DFT results

YLuAu₄O₈ [I-4] by r2SCAN => conventional cell volume (28 atoms) 355.9 Å³
AlGaP₂ [P-4m2] by PBEsol => conventional cell volume (4 atoms) 81.03 Å³
YSn₃As₄ [Pm-3m] by PBEsol => conventional cell volume 190.3 Å³, number of formula units Z 1
CsSiCl₂F₃ [C2] by r2SCAN+rVV10 => conventional cell volume (28 atoms) 611.0 Å³, volume per atom 21.82 Å³
MnFe3 [C2/m] by MACE-MPA-0 (machine-learned potential) => conventional cell volume 85.82 Å³, number of atoms in the cell 8
laitakarite (Bi₄Se₂S) by optB86b-vdW => conventional cell volume (hexagonal axes) 624.3 Å³, number of atoms in the cell 21, volume per atom 29.73 Å³
Eu₆AgIn [P-6m2] by r2SCAN => conventional cell volume (8 atoms) 265.8 Å³
Ca4GeO6 [R-3c] by r2SCAN => conventional cell volume (hexagonal axes, 66 atoms) 815.8 Å³
B2PSb [P3m1] by r2SCAN => conventional cell volume 236.9 Å³, number of formula units Z 4, volume per atom 14.80 Å³
BiZnFe₁₁O₁₉ [P6₃mc] by r2SCAN+U => conventional cell volume (Z = 2) 705.3 Å³
LaInS3 [P3m1] by PBE => conventional cell volume (5 atoms) 139.8 Å³
NbWSiP [Imm2] by PBEsol => conventional cell volume (Z = 2) 121.4 Å³
Pd₂Ni₂GeSi₃ [Pm] by MACE-MPA-0 (machine-learned potential) => conventional cell volume 110.7 Å³, number of formula units Z 1, volume per atom 13.84 Å³
CdLa₃O [Pm-3m] by HSE12s => conventional cell volume (Z = 1) 132.5 Å³
Pb3CdTe4 [I4/mmm] by LDA => conventional cell volume 982.8 Å³, number of atoms in the cell 32, volume per atom 30.71 Å³
Sc₆GeS₅ [C2/m] by r2SCAN => conventional cell volume 438.2 Å³, number of atoms in the cell 24
CdGeAs₂ [Pmm2] by PET-OMAD-S (machine-learned potential) => conventional cell volume (Z = 1) 100.7 Å³
Mg₃Sb₂ [P-3m1] by PET-MAD (a learned potential that was trained on r2SCAN), at its own relaxed structure and not DFT's => conventional cell volume (Z = 1) 130.5 Å³
Ta₈SeS [Cm] by r2SCAN => conventional cell volume 727.2 Å³, number of formula units Z 4
CdSc₂O [R3m] by MACE-MPA-0 (machine-learned potential) => conventional cell volume (hexagonal axes, Z = 3) 203.7 Å³, volume per atom 16.98 Å³
Cs₃CdVSe₅ [C2/m] by r2SCAN => conventional cell volume (40 atoms) 1598 Å³, volume per atom 39.95 Å³
Ta3WSi2 [C2] by PBE => conventional cell volume 380.5 Å³, number of atoms in the cell 24
KMnO2 [Cmcm] by r2SCAN+U => conventional cell volume (Z = 4) 275.2 Å³
BiAsSe₃ [R3m] by r2SCAN+rVV10 => conventional cell volume (hexagonal axes) 389.4 Å³, number of formula units Z 3
MnCo [P-3m1] by r2SCAN => conventional cell volume (4 atoms) 40.54 Å³, volume per atom 10.13 Å³
EuRuAs [P4/nmm] by HSE06+D3(BJ) => conventional cell volume (Z = 2) 119.3 Å³
Li₄BaSrO₄ [C2/m] by PBEsol (remark: doubtful) => conventional cell volume 254.6 Å³, number of formula units Z 2, volume per atom 12.73 Å³
CdY₃C [Pm-3m] by r2SCAN-L => conventional cell volume 119.2 Å³, number of formula units Z 1
VPtSi [F-43m] by LDA => conventional cell volume 188.1 Å³, number of formula units Z 4
GaAlPAs [Cm] by PBEsol => conventional cell volume 516.0 Å³, number of atoms in the cell 24, volume per atom 21.50 Å³
AuBi₃ [P4/mmm] by r2SCAN => conventional cell volume 124.1 Å³, number of formula units Z 1, volume per atom 31.04 Å³
defect chalcopyrite HgGa₂S₄ by SCAN => conventional cell volume (14 atoms) 317.1 Å³